Calculated properties

monoclinic Sc6Te5 (C2/m, No. 12) by HSEsol+SOC -> volume of the unit cell 543.2 Å³, number of formula units Z 2